First-principles data

Formula; Symmetry; Theory; Result
Pt4TaHf3Si4; Pm, #6; r2SCAN+SOC; "volume of the unit cell 188.3 Å³; number of formula units Z 1"
AlGaNAs; Pmm2, #25; PBE+D3(BJ); "unit cell volume (Z = 1) 64.62 Å³; volume per atom 16.16 Å³"
elpasolite InKCs2F6; Fm-3m, #225; MACE-MPA-0 (machine-learned potential); "conventional cell volume 845.5 Å³; number of formula units Z 4; volume per atom 21.14 Å³"
Hf2SiAs3; P-4m2, #115; SCAN; unit cell volume (Z = 1) 106.5 Å³
Th2PbO4F2; Pmmn, #59; r2SCAN; "cell volume 278.3 Å³; number of formula units Z 2; volume per atom 15.46 Å³"
InZnCdOF5; Pna2_1, #33; r2SCAN+rVV10; "unit cell volume 457.9 Å³; number of formula units Z 4"
K2ZnGeTe4; C2; r2SCAN; "conventional cell volume 579.8 Å³; number of atoms in the cell 16"
ScRu3C; Pm-3m; LAK; "volume of the conventional unit cell 69.28 Å³; number of formula units Z 1"